Calculated properties

crystal, symmetry, theory, remark, result
PtRuCuAl, P42/mmc, GGA-PBEsol, -, cell volume V (8 atoms) 105.1 Å³
Sn₄Ag₄Dy₃, "Immm, No. 71", r²SCAN, -, cell volume V (22 atoms) 506.9 Å³
Tl₂PdCl₆, "Fm-3m, No. 225", optB88-vdW, -, cell volume V (36 atoms) 939.9 Å³
Pt₃NiSe₄, "Fmmm, No. 69", GGA-PBEsol, -, cell volume V 656.7 Å³; number of atoms in the cell 32; volume per atom 20.52 Å³
InAgSbS₄, "Imma, No. 74", r²SCAN, -, cell volume V (Z = 4) 649.6 Å³
BeNiYbSi₂, "I-4m2, No. 119", r²SCAN, -, cell volume V 143.4 Å³; number of formula units Z 2; volume per atom 14.34 Å³
PbSnTe₂, "P4/mmm, No. 123", r²SCAN, -, cell volume V 134.5 Å³; number of atoms in the cell 4
HfZr2TiN4, Pmmm, MACE-MPA-0 (machine-learned potential), -, cell volume V 92.38 Å³; number of formula units Z 1
Ti₂AsPSe₈, "C2/m, No. 12", r2SCAN+D3(BJ), -, cell volume V 535.9 Å³; number of atoms in the cell 24
Al₄Cu₂Pt, "Cmmm, No. 65", r²SCAN, -, cell volume V (Z = 2) 203.4 Å³
CaLa2Pt2, P4/mbm, PET-MAD-S 1.6 (machine-learned potential), -, cell volume V 263.0 Å³; number of formula units Z 2
tetragonal AuCsBr₃ perovskite, -, r2SCANh, -, cell volume V (Z = 4) 705.0 Å³
CoZnRbH₆, "P312, No. 149", HSEsol, -, cell volume V 100.2 Å³; number of formula units Z 1; volume per atom 11.13 Å³
AlRu₂Ta₃, "P4/mmm, No. 123", r²SCAN, -, cell volume V (Z = 1) 97.40 Å³
LaMg₂As₂, "P-3m1, No. 164", PET-MAD-S 1.6 (machine-learned potential), -, cell volume V (5 atoms) 121.0 Å³
L12 Pd₃Ti, -, GGA-PBEsol, -, cell volume V (4 atoms) 57.78 Å³; volume per atom 14.45 Å³
Ca₂Ge₂Bi, "P4/mbm, No. 127", GGA-PBEsol, -, cell volume V 250.2 Å³; number of formula units Z 2
MgErNaCl₆, "C2, No. 5", r2SCAN+rVV10, -, cell volume V (18 atoms) 465.3 Å³
Nb₂SrK₂O₇, "I4/mmm, No. 139", GGA-PBEsol, -, cell volume V 341.8 Å³; number of atoms in the cell 24
NiPdLa₂Sb₂, "P-6m2, No. 187", HSE, -, cell volume V (Z = 1) 147.1 Å³
MgLi₂Cl₄, "Cmmm, No. 65", HSE, -, cell volume V 275.3 Å³; number of atoms in the cell 14
Zr₂Si, "I4/mcm, No. 140", HSE, -, cell volume V 231.1 Å³; number of atoms in the cell 12; volume per atom 19.26 Å³
GeSbTe₃, "C2/m, No. 12", PET-OMat-S (machine-learned potential), -, cell volume V 621.8 Å³; number of atoms in the cell 20
Ag₂Mg₄CaSr, "Pmm2, No. 25", PET-OMat-S (machine-learned potential), -, cell volume V 211.3 Å³; number of atoms in the cell 8
half-Heusler FeTaSb, -, GGA-PBEsol, -, cell volume V 204.2 Å³; number of formula units Z 4
LaF₃, "I4/mmm, No. 139", r²SCAN, -, cell volume V (Z = 2) 98.64 Å³; volume per atom 12.33 Å³
CdBr₂, "Fm-3m, No. 225", HSE, -, cell volume V 335.6 Å³; number of formula units Z 4
Zn₂SnSeTe₂, "P-3m1, No. 164", GGA-PBEsol, -, cell volume V 140.7 Å³; number of atoms in the cell 6
Sc₂CsF₇, "Cmmm, No. 65", r2SCAN+rVV10, -, cell volume V 293.6 Å³; number of formula units Z 2
SrGaSn3, I4mm, rev-vdW-DF2, doubtful: this method may have relaxed the cell to another structure than the given one, cell volume V 299.4 Å³; number of formula units Z 2
Pb₃SnBa₂O₆, "P1, No. 1", MACE-MPA-0 (machine-learned potential), -, cell volume V (12 atoms) 275.2 Å³; volume per atom 22.93 Å³
VTaNb₂Ge₂, "Immm, No. 71", HSE, -, cell volume V (Z = 2) 193.1 Å³